Task: estimate the DFT (LDA) result for SnC (Cm).
Answer: DOS near EF (about ±0.4 eV) 0.174 states/eV per atom